{"compound": "SmNiSi2", "space_group": "Cmcm", "method": "r²SCAN", "electron phonon coupling lambda": 0.39, "three lowest branches share of lambda [%]": 18, "superconducting temperature without 4f moments [K]": 0.29, "superconducting temperature anisotropic without 4f moments [K]": 0.33, "superconducting temperature by McMillan's formula without 4f moments [K]": 0.34, "superconducting temperature by Allen and Dynes formula without 4f moments [K]": 0.35}
{"compound": "PdPb", "space_group": "Pnma", "method": "r²SCAN", "shear modulus [GPa]": 21, "Young's modulus [GPa]": 59}
{"compound": "Ge3Si5", "space_group": "R3m", "system": "uniaxial [0001] strain of +1.6%", "method": "GFN1-xTB (tight binding)", "remark": "without LO-TO splitting", "highest zone-center phonon frequency [cm⁻¹]": 438}
{"compound": "Hf2Ni4ZnAl", "space_group": "P-3m1", "method": "GGA-PBEsol", "bulk modulus [GPa]": 169}
{"compound": "SrPdSn", "space_group": "Pnma", "method": "r²SCAN", "bulk modulus [GPa]": 63}
{"compound": "D022 VNi3", "space_group": "I4/mmm", "method": "r²SCAN", "remark": "without LO-TO splitting", "highest zone-center phonon frequency [cm⁻¹]": 279}
{"compound": "Cd2MgS2Te", "space_group": "P3m1", "method": "MS1", "mean electron effective mass [electron masses]": 0.17}
{"compound": "La6P5F", "space_group": "C2/m", "method": "HSE06", "computed band gap [eV]": 0.0}
{"compound": "Ta3V", "space_group": "Pmm2", "method": "r²SCAN", "density [g/cm³]": 14.36, "energy above competing phases [meV/atom]": 42, "cohesive energy [eV/atom]": 7.15, "states at Fermi level [per eV per atom]": 0.73}
{"compound": "Sc2Mn2GeSiC", "space_group": "Cm", "method": "r²SCAN", "shear modulus [GPa]": 66.5, "Young's modulus [GPa]": 165, "Poisson ratio": 0.24, "density [g/cm³]": 4.99, "hydrostatic bulk modulus [GPa]": 105, "universal anisotropy index": 0.59}
{"compound": "BaSr4Tl5", "space_group": "P4/mmm", "method": "r²SCAN", "electrons per atom (filled shells, Ba 5p)": 5.9, "band centre from the valence band top (filled shells, Ba 5p) [eV]": -14.18, "electrons per atom (filled shells, Tl 6s)": 1.7, "band centre from the valence band top (filled shells, Tl 6s) [eV]": -6.30, "electrons per atom (filled shells, Tl 6p)": 2.6, "band centre from the valence band top (filled shells, Tl 6p) [eV]": -1.08}
{"compound": "Ti2CoPtSi2", "space_group": "R3m", "system": "lattice fixed to that of Ti2CoNiSi2", "method": "r²SCAN", "mean distance to the nearest neighbour [Å]": 2.335, "mean distance from the Pt site to its 7 nearest neighbours [Å]": 2.444}
{"compound": "MgIn2SnN4", "space_group": "I-42m", "system": "(102)-oriented surface", "method": "r²SCAN", "surface energy [J/m²]": 1.7}
{"compound": "Yb2RuH6", "space_group": "Fm-3m", "method": "HSE06", "computed band gap [eV]": 1.6}
{"compound": "Rb3Ca2MgCl9", "space_group": "P-3m1", "method": "HSE06", "computed band gap [eV]": 6.5}
{"compound": "Na2BaTa2O7", "space_group": "I4/mmm", "method": "r²SCAN", "energy above hull [meV/atom]": 27, "cohesive energy [eV/atom]": 6.27, "density [g/cm³]": 6.66, "formation energy with spin-orbit coupling [eV/atom]": -2.935}
{"compound": "C40 CrSi2", "space_group": "P6222", "method": "PET-MAD-S 1.6 (machine-learned potential)", "lowest optical phonon at the zone centre (negative if imaginary) [cm⁻¹]": 204.4}
{"compound": "Ti3Nb2Mo", "space_group": "P21/m", "method": "r²SCAN", "density [g/cm³]": 6.93, "energy above competing phases [meV/atom]": 23, "cohesive energy [eV/atom]": 5.45, "states at Fermi level [per eV per atom]": 1.07}
{"compound": "KAgZrF6", "space_group": "P312", "method": "r²SCAN", "electron density of states mass [m_e]": 0.75, "effective density of conduction states at 300 K [per cm³]": 1.6e+19, "distance to the next conduction band [eV]": 1.22, "hole density of states mass [m_e]": 43, "effective density of valence states at 300 K [per cm³]": 7.1e+21, "distance to the next valence band [eV]": 0.00}
{"compound": "CsNaPdSb2", "space_group": "Cmcm", "method": "r2SCAN+rVV10", "computed least direct gap with spin-orbit coupling [eV]": 0.80}
{"compound": "Sr4Bi2N", "space_group": "Cmmm", "method": "r2SCAN+rVV10", "resistivity times mean free path along worst axis [×10⁻¹⁶ Ω m²]": 81.8}
{"compound": "NaReO4", "space_group": "I41/a", "method": "r2SCAN shifted to the HSE06 gap", "onset of direct absorption at 1 per μm [eV]": 5.40, "computed onset above band gap [eV]": 0.27, "onset of direct absorption at 10 per μm [eV]": 5.52, "direct absorption at 589 nm [per μm]": 0.00, "efficiency of an ideal solar cell 0.5 μm thick by direct absorption [%]": 0.0}
{"compound": "CaGe(BO3)2", "space_group": "R-3", "system": "mobile electrons", "method": "HSE06 + spin-orbit coupling", "Seebeck coefficient at 300 K (doping 1e+18 per cm³) [μV/K]": -546, "Seebeck coefficient at 300 K (doping 1e+19 per cm³) [μV/K]": -350, "Seebeck coefficient at 300 K (doping 1e+20 per cm³) [μV/K]": -172, "Seebeck coefficient at 300 K (doping 1e+21 per cm³) [μV/K]": -47}
{"compound": "MgZn7O8", "space_group": "P3m1", "method": "r²SCAN", "remark": "signs depend on the cell's orientation", "second-harmonic coefficient (d33) [pm/V]": -15.7, "second-harmonic coefficient (d31) [pm/V]": 5.78, "second-harmonic coefficient (d22) [pm/V]": -0.93}
{"compound": "Nb3MnC", "space_group": "P4/nmm", "method": "r²SCAN", "remark": "the magnetic order is undecided", "largest atomic moment [μB]": 3.02, "magnetisation [T]": 0.05, "size of the spin polarisation at Fermi level [%]": 10, "lead of parallel spins over the best other order [meV per magnetic atom]": -333}
{"compound": "Er2CuGe6", "space_group": "Amm2", "method": "r²SCAN", "interband ε2 (0.5 eV)": 81, "interband ε2 (0.75 eV)": 76, "interband ε2 (1 eV)": 53, "interband ε2 (1.25 eV)": 35, "interband ε2 (1.5 eV)": 31, "interband ε2 (2 eV)": 24}
{"compound": "TiV6Ga", "space_group": "Amm2", "method": "r²SCAN", "net magnetic moment [μB per atom]": 0.0}
{"compound": "YTe2Se", "space_group": "Cmcm", "method": "r2SCAN+rVV10", "interband ε2 (0.5 eV)": 13, "interband ε2 (0.75 eV)": 16, "interband ε2 (1 eV)": 11, "interband ε2 (1.25 eV)": 5.0, "interband ε2 (1.5 eV)": 3.1, "interband ε2 (2 eV)": 1.8}
{"compound": "ZnTe", "space_group": "F-43m", "method": "r2SCAN's bands fitted to HSE06's (with spin-orbit coupling)", "band gap of the bands used, in HSE06 with spin-orbit coupling [eV]": 2.02}
{"compound": "Zr2Sn3S4Se6", "space_group": "P3m1", "method": "PET-OMat-S+D3(BJ) (machine-learned potential)", "lowest optical phonon at the zone centre (negative if imaginary) [cm⁻¹]": 14.04}
{"compound": "KBiS2", "space_group": "P-3m1", "method": "r²SCAN", "lattice constant a [Å]": 4.096, "lattice constant c [Å]": 7.589, "density [g/cm³]": 4.702, "mean distance to the nearest neighbour [Å]": 2.947}
{"compound": "Nb2Ni3B2", "space_group": "Cmmm", "method": "r²SCAN", "states at the Fermi level [per eV per atom]": 0.53}